Calculated properties

Compound, Space group, Functional, Result
Ta2NiSi2, No. 71, SevenNet-0 (machine-learned potential), unit-cell volume 142.8 Å³; number of atoms in the cell 10
SbNbO4, No. 65, DFT-PBEsol, cell volume V (12 atoms) 159.0 Å³
NiAg2Sn4, No. 12, optPBE-vdW, cell volume (14 atoms) 314.9 Å³; volume per atom 22.49 Å³
TiRu2NiSi4, Pm, DFT-PBEsol, cell volume (8 atoms) 107.8 Å³
Y4Hf3MnO14, No. 166, PBE+U, volume of the unit cell (hexagonal axes) 839.5 Å³; number of atoms in the cell 66
Pt2NiCu5, No. 12, PET-OMat-S (machine-learned potential), conventional cell volume (Z = 2) 207.2 Å³; volume per atom 12.95 Å³
C4H6N2S2Sn, No. 59, rVV10, unit cell volume (30 atoms) 410.0 Å³
tin hexaselenohypodiphosphate (Sn2P2Se6), No. 14, vdW-DF3-opt2, conventional cell volume (Z = 2) 504.8 Å³
Pt2CoNi9, P4/mmm, MACE-MPA-0 (machine-learned potential), unit cell volume 141.8 Å³; number of atoms in the cell 12
LuZrPd2Sb2, No. 164, MACE-MPA-0 (machine-learned potential), unit-cell volume (6 atoms) 124.1 Å³
TaRuN2, No. 187, rev-vdW-DF2, volume of the unit cell 42.33 Å³; number of atoms in the cell 4
carbon diselenide (CSe2), No. 136, rVV10, unit cell volume 176.3 Å³; number of atoms in the cell 6
MgIr2Zn, No. 12, DFT-r2SCAN, volume of the conventional unit cell 115.8 Å³; number of formula units Z 2
Ag2SnSSe2, No. 36, DFT-r2SCAN, volume of the conventional unit cell 637.5 Å³; number of formula units Z 4
Nb2Si, I4/mcm, r²SCAN+SOC, cell volume V 195.6 Å³; number of formula units Z 4; volume per atom 16.30 Å³
CaAgTeI, No. 166, HSE06+D3, "conventional cell volume (hexagonal axes, Z = 6) 788.7 Å³; volume per atom 32.86 Å³"
tantalum metal (Ta), No. 227, DFT-PBEsol, conventional cell volume (24 atoms) 437.1 Å³
rock-salt AgCl, Fm-3m, PET-OMAD-S (machine-learned potential), cell volume V (8 atoms) 161.5 Å³
RuPdGe2Si2, No. 166, DFT-PBEsol, "cell volume V (hexagonal axes, 18 atoms) 292.7 Å³; volume per atom 16.26 Å³"
Pd2BiSb, No. 187, r²SCAN+rVV10, unit cell volume 85.36 Å³; number of formula units Z 1
V2Al, No. 136, MACE-MPA-0 (machine-learned potential), cell volume V (30 atoms) 418.4 Å³; volume per atom 13.95 Å³
CaRhIrAl2, P4/nmm, DFT-r2SCAN, cell volume 179.9 Å³; number of formula units Z 2
Y4Hf3, No. 139, PET-OMAD-S (machine-learned potential), unit cell volume (Z = 2) 367.5 Å³
AuInGa, No. 216, DFT-r2SCAN, cell volume V 257.9 Å³; number of formula units Z 4